DFT results

When CsSrPuCl6 (P-31c) is calculated with r2SCAN+U, the conventional cell volume (Z = 2) is 710.8 Å³.

When HfVW2 (F-43m) is calculated with PBEsol, the unit cell volume (16 atoms) is 256.5 Å³ and the volume per atom is 16.03 Å³.

When Ti4PdAg3 (P4/mmm) is calculated with vdW-DF3-opt1, the cell volume (8 atoms) is 128.4 Å³ and the volume per atom is 16.05 Å³.

When AlTi2O5 (Cmcm) is calculated with r2SCAN, the unit-cell volume is 346.9 Å³ and the number of formula units Z is 4.

When Ni15Zn4As (P4/mmm) is calculated with r2SCAN, the unit cell volume (20 atoms) is 221.0 Å³ and the volume per atom is 11.05 Å³.

We ran MACE-MPA-0+D3(BJ) (machine-learned potential) on Y4Cu4O4Se3S (I4mm) and found that its volume of the conventional unit cell (Z = 2) is 504.7 Å³.

When Cs2PtTe2S (P-1) is calculated with r2SCAN, the conventional cell volume is 453.0 Å³ and the number of atoms in the cell is 12.

We ran r2SCAN on CrMn2Pt (P4/mmm) (remark: doubtful: it relaxed to a cell whose proportions differ from the given one's by over 8%) and found that its unit cell volume is 62.27 Å³ and its number of formula units Z is 1.

We ran r2SCAN+rVV10 on LiEuF3 (R-3c) and found that its cell volume V (hexagonal axes, 30 atoms) is 335.7 Å³.

We ran r2SCAN+U on LaAc3Fe4O12 (C2/m) and found that its unit cell volume is 1006 Å³ and its number of formula units Z is 4.

When K2TiTeO6 (R3) is calculated with HSE06, the cell volume (hexagonal axes, 30 atoms) is 443.1 Å³.

We ran r2SCAN on CaYAlGeO6 (Ibca) and found that its conventional cell volume (160 atoms) is 1915 Å³.

When CdHg2SSe2 (Cmc21) is calculated with r2SCAN, the cell volume (Z = 4) is 677.8 Å³.

When Sr2Mn3P2S2 (P4/nmm) is calculated with r2SCAN+rVV10, the unit cell volume (Z = 2) is 395.3 Å³ and the volume per atom is 21.96 Å³.

When MgZn2O3 (P3m1) is calculated with PET-OMAD-S+D3(BJ) (machine-learned potential), the cell volume (12 atoms) is 139.4 Å³ and the volume per atom is 11.62 Å³.

We ran r2SCAN on Al2IrO6 (P42/mnm) and found that its unit cell volume is 170.3 Å³ and its number of atoms in the cell is 18.

When V4B5C (Cmcm) is calculated with r2SCAN, the unit-cell volume (40 atoms) is 330.8 Å³ and the volume per atom is 8.270 Å³.

We ran PBEsol on GaAl5P5As (P3m1) and found that its cell volume (12 atoms) is 249.7 Å³ and its volume per atom is 20.81 Å³.

When TiIn7 (Fm-3m) is calculated with OFR2, the unit cell volume (Z = 4) is 735.6 Å³.

When B2 MgLi (Pm-3m) is calculated with SevenNet-l3i5 (machine-learned potential), the volume of the conventional unit cell is 40.34 Å³, the number of formula units Z is 1 and the volume per atom is 20.17 Å³.

We ran r2SCAN on Mo2CSi (P-6m2) and found that its unit-cell volume is 49.92 Å³ and its number of formula units Z is 1.

We ran r2SCAN+D4 on SrLa2AlO (P4/mmm) and found that its conventional cell volume (5 atoms) is 129.3 Å³.

We ran HSE06 on CaMg2Au3 (P4/mmm) and found that its cell volume V (6 atoms) is 118.4 Å³.

When LiAuSe (P6_3/mmc) is calculated with PBEsol, the unit cell volume (Z = 2) is 116.4 Å³.